Computed values

AlSbO3S (C2)
functional: r²SCAN+rVV10
cell volume V: 1703 Å³
number of atoms in the cell: 96
volume per atom: 17.74 Å³

Sn3SbO4F3 (R3)
functional: HSE06
cell volume V (hexagonal axes, Z = 3): 619.9 Å³

stishovite (silicon dioxide)
functional: PET-MAD-S 1.6 (machine-learned potential)
cell volume V: 46.75 Å³
number of atoms in the cell: 6

La8SnBi5 (I-4)
functional: r²SCAN
cell volume V: 971.9 Å³
number of formula units Z: 2
volume per atom: 34.71 Å³

ScF3 (P63/mmc)
functional: GGA-PBEsol
cell volume V: 78.29 Å³
number of atoms in the cell: 8
volume per atom: 9.787 Å³

Sr3YPd8 (R3m)
functional: r²SCAN
cell volume V (hexagonal axes): 713.9 Å³
number of formula units Z: 3
volume per atom: 19.83 Å³

antifluorite dirubidium selenide
functional: SCAN
cell volume V (12 atoms): 514.2 Å³
volume per atom: 42.85 Å³

Pt10CuNi (P2/m)
functional: r²SCAN
cell volume V (Z = 1): 179.4 Å³

Ta4NbMo2 (Cmmm)
functional: HSE12s+SOC
cell volume V: 247.1 Å³
number of atoms in the cell: 14

SrAl2TiO6 (R32)
functional: MACE-MPA-0 (machine-learned potential)
cell volume V (hexagonal axes): 312.1 Å³
number of atoms in the cell: 30

Cu17Au5Tl2 (I4/mmm)
functional: r²SCAN
cell volume V: 694.6 Å³
number of formula units Z: 2

Pb2STe (R-3m)
functional: PET-OMat-S (machine-learned potential)
cell volume V (hexagonal axes): 372.2 Å³
number of formula units Z: 3

Fr2Ga2P2O (C2/m)
functional: r²SCANh
cell volume V: 363.3 Å³
number of atoms in the cell: 14

Ag4P3 (P-1)
functional: r²SCAN+rVV10
cell volume V: 1006 Å³
number of atoms in the cell: 56

NaCoVF6 (P321)
functional: PBE+U
cell volume V: 334.0 Å³
number of atoms in the cell: 27

Fe3Pd8 (C2/m)
functional: r²SCAN
cell volume V: 315.5 Å³
number of formula units Z: 2
volume per atom: 14.34 Å³